Simulation summary

Ba4Ir3O10 (Cmce) / DFT-r2SCAN / vibrational entropy at 50 K 48 J/(mol K) / vibrational entropy at 100 K 146 J/(mol K) / vibrational entropy at 200 K 313 J/(mol K) / vibrational entropy at 298 K 444 J/(mol K) / vibrational entropy at 600 K 709 J/(mol K) / vibrational entropy at 1000 K 918 J/(mol K)
HfTi3C4 (Pm-3m) / DFT-r2SCAN / vibrational entropy at 50 K 2.4 J/(mol K) / vibrational entropy at 100 K 18.4 J/(mol K) / vibrational entropy at 200 K 68.0 J/(mol K) / vibrational entropy at 298 K 117.6 J/(mol K) / vibrational entropy at 600 K 232.8 J/(mol K) / vibrational entropy at 1000 K 328.8 J/(mol K)
LaAg2O4 (C2/c) / DFT-r2SCAN / vibrational entropy at 50 K 14.0 J/(mol K) / vibrational entropy at 100 K 48.3 J/(mol K) / vibrational entropy at 200 K 114.8 J/(mol K) / vibrational entropy at 298 K 168.7 J/(mol K) / vibrational entropy at 600 K 278.6 J/(mol K) / vibrational entropy at 1000 K 365.4 J/(mol K)
cobalt tellurite (CoTeO3) (Pnma) / r2SCAN+U / vibrational entropy at 50 K 7.0 J/(mol K) / vibrational entropy at 100 K 28.0 J/(mol K) / vibrational entropy at 200 K 72.5 J/(mol K) / vibrational entropy at 298 K 109.5 J/(mol K) / vibrational entropy at 600 K 186.5 J/(mol K) / vibrational entropy at 1000 K 247.5 J/(mol K)
YF3 (Pm-3m) / DFT-r2SCAN / vibrational entropy at 50 K 15.6 J/(mol K) / vibrational entropy at 100 K 43.6 J/(mol K) / vibrational entropy at 200 K 89.6 J/(mol K) / vibrational entropy at 298 K 122.8 J/(mol K) / vibrational entropy at 600 K 187.6 J/(mol K) / vibrational entropy at 1000 K 237.2 J/(mol K); vs measured: YF3 (Pnma): standard entropy = 88.7 J/(mol K) (298 K)
WRu3 (Pmmn) / DFT-r2SCAN / vibrational entropy at 50 K 8.0 J/(mol K) / vibrational entropy at 100 K 36.8 J/(mol K) / vibrational entropy at 200 K 89.6 J/(mol K) / vibrational entropy at 298 K 126.0 J/(mol K) / vibrational entropy at 600 K 193.6 J/(mol K) / vibrational entropy at 1000 K 244.0 J/(mol K)
SrFe3(PO4)3 (Imma) / r2SCAN+U / vibrational entropy at 50 K 17 J/(mol K) / vibrational entropy at 100 K 74 J/(mol K) / vibrational entropy at 200 K 207 J/(mol K) / vibrational entropy at 298 K 321 J/(mol K) / vibrational entropy at 600 K 580 J/(mol K) / vibrational entropy at 1000 K 802 J/(mol K)
Sr2GaSbSe5 (Cmc2_1) / r2SCAN+rVV10 / vibrational entropy at 50 K 55.8 J/(mol K) / vibrational entropy at 100 K 149.4 J/(mol K) / vibrational entropy at 200 K 282.6 J/(mol K) / vibrational entropy at 298 K 367.2 J/(mol K) / vibrational entropy at 600 K 521.1 J/(mol K) / vibrational entropy at 1000 K 635.4 J/(mol K)